DFT results

With vdW-DF-cx, we obtain for the (101) surface plane of AgF$_{2}$ (silver fluoride) in No. 140 (6.1 Å film) a work function Φ of 7.2 eV.
Calculations on the (0001) surface plane of Rb-Au-Sn compound Rb$_{4}$Au$_{7}$Sn$_{2}$ in No. 166 (outermost layer Rb, subsurface Sn) with r²SCAN yield a work function Φ of 2.6 eV.
With r²SCAN, we obtain for the (11$\bar{2}$) surface plane of Zr$_{4}$IrSi$_{4}$ (zirconium iridium silicide) in No. 12 a work function Φ of 4.4 eV.
With r²SCAN, we obtain for the BaGe$_{2}$P$_{2}$ (001) surface in No. 105 (outermost layer half a plane of Ba, subsurface Ba and 2 Ge) a work function Φ of 2.4 eV.
Calculations on the Co$_{9}$Si$_{4}$B$_{2}$ (100) surface in No. 121 (outermost layer 2 Co, subsurface 2 Si) with r²SCAN yield a work function Φ of 4.8 eV.
Calculations on the (0001) surface plane of Sr-Ni-Pd compound Sr$_{2}$NiPd$_{3}$ in No. 166 (no spin) with r²SCAN yield a work function Φ of 2.5 eV.
Calculations on the (001) surface plane of La-Y-Ni compound La$_{2}$Y$_{3}$Ni$_{2}$ in No. 12 (outermost layer Y, subsurface Ni) with r²SCAN yield a work function Φ of 3.1 eV.
Calculations on the (001) surface plane of Zr-Cu-Sn compound ZrCuSn$_{2}$ in No. 129 (outermost layer 2 Sn, subsurface Zr) with r²SCAN yield a work function Φ of 4.7 eV.
Calculations on the (010) surface of Nb3CrB7 in Cmcm (ending in 2 B over 2 Nb) with r²SCAN yield a work function Φ of 4.5 eV.
With r²SCAN, we obtain for the (0001) surface of Hf3PtC2 in P63/mmc a work function Φ of 4.0 eV.
With r²SCAN, we obtain for the (101) surface plane of LaNbO$_{3}$ (lanthanum niobium oxide) in No. 62 a work function Φ of 2.6 eV.
With r²SCAN, we obtain for the CeCuAsH (01$\bar{1}$2) surface in No. 164 a work function Φ of 3.4 eV.